At the DFT (r2SCAN) level, GdScCu4 (space group Pmma) (remark: doubtful: it includes the strain energy of another functional's geometry) shows a ΔE vs. Pmna order of -7.292 meV per atom.